Simulation summary

Calculations on Cs₂O (Pnma) with r²SCAN+rVV10 yield a volume of the unit cell of 387.2 Å³ and a number of atoms in the cell of 12.
Calculations on L12 Fe₃Pt (Pm3̄m) with MEAM (force field) yield a volume of the unit cell of 50.44 Å³, a number of formula units Z of 1 and a volume per atom of 12.61 Å³.
Calculations on Al₃P₂As (P3m1) with GGA-PBEsol yield a unit cell volume (6 atoms) of 127.5 Å³.
With PET-OMat-S (machine-learned potential), we obtain for BaSrMgTeO6 (F-43m) a volume of the conventional unit cell of 538.2 Å³, a number of atoms in the cell of 40 and a volume per atom of 13.45 Å³.
Calculations on VCoGe (P63mc) with GGA-PBEsol yield a unit cell volume of 75.89 Å³ and a number of formula units Z of 2.
With GGA-PBEsol, we obtain for Zn₃PbTe₄ (P4̄3m) a volume of the conventional unit cell (Z = 1) of 256.8 Å³ and a volume per atom of 32.10 Å³.
Calculations on SrCu₄Al₆ (P6̄m2) with r²SCAN yield a unit-cell volume (Z = 1) of 175.7 Å³.
With GGA-PBEsol, we obtain for Pb₄S₂SeTe (P4mm) a conventional cell volume of 228.6 Å³ and a number of formula units Z of 1.
Calculations on Sr₅CaSe₆ (P6̄2m) with HSE yield a unit cell volume (Z = 1) of 362.7 Å³.
Calculations on Lu₂H₂ClI₃ (P3m1) with MACE-MPA-0+D3(BJ) (machine-learned potential) yield a volume of the unit cell (8 atoms) of 184.8 Å³ and a volume per atom of 23.10 Å³.
Calculations on HgGeTe (P3m1) with r²SCAN+rVV10 yield a volume of the unit cell of 81.06 Å³ and a number of atoms in the cell of 3.
With PET-OMAD-S (machine-learned potential), we obtain for LuSbO₄ (P2/c) a conventional cell volume of 152.0 Å³ and a number of atoms in the cell of 12.